Simulation summary

[DFT-r2SCAN] PdPt3S4 (Fmmm, #69): unit-cell volume (Z = 4) = 599.0 Å³, volume per atom = 18.72 Å³
[DFT-r2SCAN] NbMo8 (I4/mmm, #139): unit cell volume (18 atoms) = 285.6 Å³, volume per atom = 15.87 Å³
[DFT-HSE06] monoclinic aluminium niobate (C2/m, #12): cell volume (Z = 4) = 280.1 Å³
[DFT-r2SCAN] Ca2MnAs2 (Cmc21, #36): unit-cell volume (Z = 4) = 488.2 Å³
[DFT-r2SCAN] VPt2Al3 (R-3m, #166): cell volume V (hexagonal axes, 36 atoms) = 569.5 Å³, volume per atom = 15.82 Å³
[r²SCAN+rVV10] CsCuHg2I6 (P21): unit-cell volume (Z = 2) = 789.8 Å³, volume per atom = 39.49 Å³
[DFT-PBEsol] Mg2CdHgZn2Te6 (P2, #3): unit cell volume = 339.3 Å³, number of atoms in the cell = 12, volume per atom = 28.27 Å³
[DFT-r2SCAN] bismuth trioxide (Bi2O3) (P-421c, #114): conventional cell volume = 346.4 Å³, number of formula units Z = 4
[r²SCAN+rVV10] K3Nb3V2O14 (P-3m1): cell volume V (22 atoms) = 325.6 Å³
[DFT-r2SCAN] TlCu3Se2 (C2/m, #12): volume of the conventional unit cell = 472.3 Å³, number of formula units Z = 4
[DFT-PBEsol] PdAu (C2/m): volume of the conventional unit cell = 125.9 Å³, number of formula units Z = 4
[AM05] AuGaTe2 (I-42d, #122): volume of the conventional unit cell (Z = 4) = 491.0 Å³
[DFT-r2SCAN] CoTi7N8 (Fm-3m, #225): cell volume V (64 atoms) = 604.2 Å³, volume per atom = 9.440 Å³
[r²SCAN+D3(BJ)] Ga4Se3S (P3m1): volume of the conventional unit cell = 379.6 Å³, number of formula units Z = 2
[DFT-PBEsol] CaLa2BiO6 (R-3, #148): unit cell volume (hexagonal axes) = 487.0 Å³, number of atoms in the cell = 30
[DFT-PBEsol] SrTaF7 (P21/m, #11): unit-cell volume (Z = 2) = 236.0 Å³
[DFT-PBEsol] wurtzite zinc telluride (P63mc, #186): conventional cell volume (4 atoms) = 111.8 Å³
[DFT-PBEsol] HfInSeS (R3m, #160): cell volume (hexagonal axes) = 273.9 Å³, number of formula units Z = 3
[DFT-r2SCAN] Co3AuN (Pm-3m, #221): unit-cell volume = 56.06 Å³, number of atoms in the cell = 5, volume per atom = 11.21 Å³
[WC] purple gold (AuAl2): unit-cell volume = 219.4 Å³, number of formula units Z = 4, volume per atom = 18.28 Å³
[DFT-PBEsol] WTiSiGe3 (C2, #5): volume of the unit cell (12 atoms) = 177.8 Å³
[DFT-r2SCAN] CaZnP2O7 (C2, #5): unit cell volume (Z = 2) = 256.1 Å³, volume per atom = 11.64 Å³
[HSEsol] VCr2 (Fd-3m, #227): unit cell volume (24 atoms) = 283.1 Å³, volume per atom = 11.80 Å³
[PET-OMat-S (machine-learned potential)] GaGe3 (Fm-3m, #225): cell volume = 309.4 Å³, number of atoms in the cell = 16
[PBE+U] Cu4CrMn3O8 (R-3m, #166): unit-cell volume (hexagonal axes, Z = 3) = 577.9 Å³
[DFT-PBE] Ni13Ga8Ge (C2/m, #12): unit cell volume = 543.0 Å³, number of atoms in the cell = 44
[GFN1-xTB (tight binding)] Ga5InN6 (P3m1): unit cell volume (12 atoms) = 162.9 Å³
[DFT-PBE] YLuO3 (R32, #155): unit cell volume (hexagonal axes, Z = 6) = 431.9 Å³
[DFT-PBEsol] NbMoV2C2 (P4mm, #99): unit cell volume = 69.58 Å³, number of atoms in the cell = 6, volume per atom = 11.60 Å³
[DFT-PBEsol] Mn3P (Cmcm, #63) (remark: not the ground state): unit-cell volume = 175.2 Å³, number of atoms in the cell = 16
[DFT-r2SCAN] ThRh3Zn2 (P-3m1): unit-cell volume = 97.86 Å³, number of formula units Z = 1
[DFT-r2SCAN] Ca2PtO4 (Pbam, #55): unit cell volume (14 atoms) = 175.6 Å³